Compound & Theory & Remark & Energy of formation [eV atom⁻¹] \\
\hline
amorphous Si61Ta32Al7 oxynitride with 32% N & DFT (r2SCAN) & a learned potential made the glass & -2.230 \\
a-Si0.79Y0.16La0.05OxNy (N/(N+O) = 0.1) & DFT (r2SCAN) & a learned potential made the glass & -2.849 \\
a-Ga5Ge28S27.9Si10Te29.1 & r2SCAN+D3 & a learned potential made the glass & -0.210 \\
amorphous Si45Y29Al21Ti5 oxynitride with 30% N & DFT (r2SCAN) & a learned potential made the glass & -2.635 \\
a-As29Ga9Ge18S35.2Te8.8 & r2SCAN+D3 & a learned potential made the glass & -0.176 \\
amorphous Mg60Si40 oxide & DFT (r2SCAN) & a learned potential made the glass & -2.928 \\
a-Ga7Ge27S45.2Se6.8Si14 & r2SCAN+D3 & a learned potential made the glass & -0.352 \\
a-Si0.6Y0.4OxNy (N/(N+O) = 0.36) & DFT (r2SCAN) & a learned potential made the glass & -2.562 \\
a-As38Ge13Te49 & r2SCAN+D3 & a learned potential made the glass & 0.088 \\
SiO$_2$-Ta$_2$O$_5$ glass (molar ratio 96.4:3.6) & DFT (r2SCAN) & a learned potential made the glass & -2.910 \\
amorphous Si84Y16 oxide & DFT (r2SCAN) & a learned potential made the glass & -3.033 \\
a-Si0.91Ti0.09OxNy (N/(N+O) = 0.12) & DFT (r2SCAN) & a learned potential made the glass & -2.663 \\